First-principles data

DFT-PBEsol predicts that Pd1 Pt1 (I4$_1$/amd, tetragonal) has a conventional cell volume (8 atoms) of 117.9 Å³.
DFT-PBEsol gives C1 Nb1 Ru1 Zr1 (P6$_3$mc, hexagonal) a conventional cell volume (Z = 2) of 114.2 Å³.
DFT (r2SCAN) gives Al2 Mg1 N4 Si1 (Pc, monoclinic) a conventional cell volume (16 atoms) of 167.5 Å³ and a volume per atom of 10.47 Å³.
r2SCAN+rVV10 gives Ba2ZnN2 (I4/mmm) a conventional cell volume (Z = 2) of 221.4 Å³.
DFT (r2SCAN) gives Bi1 O6 P1 Sr1 (P312, trigonal) a conventional cell volume of 121.2 Å³ and a number of atoms in the cell of 9.
DFT-PBEsol predicts that F6 K2 Li1 (P-62m, hexagonal) has a conventional cell volume of 125.4 Å³, a number of formula units Z of 1 and a volume per atom of 13.93 Å³.
DFT (r2SCAN) gives Zr5Ge3C (P63/mcm) a conventional cell volume of 320.2 Å³ and a number of atoms in the cell of 18.
DFT (r2SCAN) gives Ti2W (I4/mmm) a conventional cell volume (6 atoms) of 99.42 Å³.
r2SCAN+rVV10 gives B1 Cs1 S6 (Pmn2$_1$, orthorhombic) a conventional cell volume of 438.4 Å³ and a number of atoms in the cell of 16.
PBE+D3(BJ) gives Se (P3$_1$21, trigonal) a conventional cell volume (3 atoms) of 73.46 Å³.
HSE03 predicts that Cu2ZnGeSe2S2 (C2) has a conventional cell volume of 327.8 Å³, a number of formula units Z of 2 and a volume per atom of 20.49 Å³.
PET-OMat-S (machine-learned potential) predicts that Cr1 La1 O4 (I4$_1$/a, tetragonal) has a conventional cell volume (24 atoms) of 328.2 Å³.